DFT results

formula & space group & functional & result \\
\hline
Nd₂NiMnO₆ & No. 12 & r²SCAN+U & unit cell volume (Z = 2) 227.0 Å³ \\
ScInN₂ & No. 166 & MACE-MPA-0 (machine-learned potential) & conventional cell volume (hexagonal axes, 12 atoms) 146.1 Å³; volume per atom 12.17 Å³ \\
Sr16UW7O40 & P1 & r²SCANh & unit cell volume 898.6 Å³; number of atoms in the cell 64; volume per atom 14.04 Å³ \\
GaAl₇P₂As₆ & No. 6 & HSE06 & unit cell volume (16 atoms) 355.3 Å³; volume per atom 22.21 Å³ \\
CdZnS₂ & No. 156 & PBE & conventional cell volume (4 atoms) 92.22 Å³; volume per atom 23.05 Å³ \\
Mg2Pt13Ag5 & C2/m & r2SCAN & volume of the conventional unit cell (Z = 2) 626.4 Å³; volume per atom 15.66 Å³ \\
Ti₆Zn₇ & No. 166 & r2SCAN & unit cell volume (hexagonal axes, 39 atoms) 590.1 Å³ \\
WCoSi & No. 62 & r²SCAN+rVV10 & volume of the conventional unit cell 147.2 Å³; number of formula units Z 4; volume per atom 12.27 Å³ \\
YScCO & P63mc & r2SCAN & unit cell volume (8 atoms) 123.6 Å³ \\
magnesium indium selenide & No. 166 & PBE & unit cell volume (hexagonal axes) 626.4 Å³; number of formula units Z 3; volume per atom 29.83 Å³ \\
SrAsH & No. 11 & PET-OMAD-S (machine-learned potential) & unit cell volume 128.0 Å³; number of atoms in the cell 6; volume per atom 21.33 Å³ \\
SrMgBeN₂ & No. 107 & LDA & volume of the unit cell 139.4 Å³; number of formula units Z 2 \\
YNi₃ & No. 115 & r2SCAN & volume of the conventional unit cell (12 atoms) 168.8 Å³ \\
Hf₃Si₃N₈ & No. 146 & PET-OMat-S (machine-learned potential) & volume of the unit cell (hexagonal axes) 497.5 Å³; number of formula units Z 3 \\
Ti3Co2Ir3 & P-62m & r2SCAN & unit-cell volume (8 atoms) 109.3 Å³ \\
Cs₂SnPbI₆ & No. 83 & PET-OMat-S (machine-learned potential) & conventional cell volume 497.5 Å³; number of atoms in the cell 10 \\
CrMn₂Si & No. 225 & PET-OMat-S (machine-learned potential) & unit cell volume (Z = 4) 176.9 Å³ \\
PbZr₃O₈ & No. 1 & r2SCAN & unit cell volume 142.0 Å³; number of atoms in the cell 12; volume per atom 11.83 Å³ \\
MoTeSe & No. 186 & optB86b-vdW & volume of the conventional unit cell (6 atoms) 136.6 Å³; volume per atom 22.76 Å³ \\
TiNbMoSi₆ & No. 3 & r2SCAN & volume of the unit cell 125.5 Å³; number of atoms in the cell 9 \\
tungsten oxytribromide & No. 12 & rev-vdW-DF2 & volume of the conventional unit cell (Z = 4) 501.2 Å³ \\
SnCdS₂ & No. 166 & N12 & cell volume (hexagonal axes, 12 atoms) 263.2 Å³ \\
δ-Pd₂Al₃ & - & LDA & unit cell volume 76.90 Å³; number of atoms in the cell 5 \\
Sc₂RhAu & No. 123 & MACE-MPA-0 (machine-learned potential) & volume of the unit cell (4 atoms) 72.90 Å³ \\
Ba₂Cd₃Ge & No. 166 & r2SCAN & conventional cell volume (hexagonal axes) 512.6 Å³; number of atoms in the cell 18; volume per atom 28.48 Å³ \\
La₂Ir₂Ag & No. 65 & PBEsol & unit-cell volume 231.7 Å³; number of atoms in the cell 10 \\
TiVSi & P4/nmm & PET-OMat-S (machine-learned potential) & unit-cell volume (6 atoms) 87.34 Å³; volume per atom 14.56 Å³ \\
rutile MnF2 & P42/mnm & AM05 & unit-cell volume (6 atoms) 78.48 Å³; volume per atom 13.08 Å³ \\
Ba₂PdO₃ & No. 71 & HSE06 & conventional cell volume 208.6 Å³; number of atoms in the cell 12 \\
TiNbAlC & No. 187 & TPSS & volume of the unit cell 113.5 Å³; number of atoms in the cell 8 \\
CoRhSi4 & I422 & HSE06 & unit cell volume (12 atoms) 154.2 Å³ \\
marcasite ruthenium diphosphide & - & r²SCAN+rVV10 & unit-cell volume (Z = 2) 86.94 Å³ \\